Computed values

HfNb2Sn in P21/m, (010) surface, 3.6 Å film by DFT-PBEsol => WF 3.8 eV